With PET-OMAD, anharmonic (SCPH), at 300 K, on a structure that the potential relaxed and DFT didn't, we obtain for Mg11Cd4SnTe16 (I-42m) (temperature: 300) a SCPH atomic volume at 300 K using a machine learning interatomic potential of 34.37 Å^3/atom and a SCPH vibrational entropy S_vib at 300 K (MLIP) of 1354 J/(mol K).
With PET-MAD, anharmonic (SCPH), at 300 K, on a structure that the potential relaxed and DFT didn't, we obtain for ScWC2 (R-3m) (temperature: 300) a SCPH atomic volume at 300 K using a machine learning interatomic potential of 11.26 Å^3/atom and a SCPH vibrational entropy S_vib at 300 K (MLIP) of 76.4 J/(mol K).
With PET-OMAD, anharmonic (SCPH), at 300 K, on a structure that the potential relaxed and DFT didn't, we obtain for HfZr2C2 (C2/m) (temperature: 300) a SCPH atomic volume at 300 K using a machine learning interatomic potential of 15.24 Å^3/atom and a SCPH vibrational entropy S_vib at 300 K (MLIP) of 109.0 J/(mol K).
With PET-MAD, anharmonic (SCPH), at 300 K, on a structure that the potential relaxed and DFT didn't, we obtain for Sc3IrAg2 (P-3m1) (temperature: 300) a SCPH atomic volume at 300 K using a machine learning interatomic potential of 18.86 Å^3/atom and a SCPH vibrational entropy S_vib at 300 K (MLIP) of 232.2 J/(mol K).
With PET-OMAD, anharmonic (SCPH), at 300 K, on a structure that the potential relaxed and DFT didn't, we obtain for Cu8In4Al4Te15S (P1) (temperature: 300) a SCPH atomic volume at 300 K using a machine learning interatomic potential of 27.91 Å^3/atom and a SCPH vibrational entropy S_vib at 300 K (MLIP) of 1293 J/(mol K).
Calculations on Ga2Al4O9 (C2/m) (temperature: 300) with PET-OMAD, anharmonic (SCPH), at 300 K, on a structure that the potential relaxed and DFT didn't yield a SCPH atomic volume at 300 K using a machine learning interatomic potential of 9.85 Å^3/atom and a SCPH vibrational entropy S_vib at 300 K (MLIP) of 204 J/(mol K).
Calculations on K2MgTiSi2 (P-4m2) (temperature: 300) with PET-MAD, anharmonic (SCPH), at 300 K, on a structure that the potential relaxed and DFT didn't yield a SCPH atomic volume at 300 K using a machine learning interatomic potential of 27.16 Å^3/atom and a SCPH vibrational entropy S_vib at 300 K (MLIP) of 184.2 J/(mol K).
With PET-OMAD, anharmonic (SCPH), at 300 K, on a structure that the potential relaxed and DFT didn't, we obtain for Y3NiZn3Ge2 (P-62m) (temperature: 300) a SCPH atomic volume at 300 K using a machine learning interatomic potential of 18.57 Å^3/atom and a SCPH vibrational entropy S_vib at 300 K (MLIP) of 314.1 J/(mol K).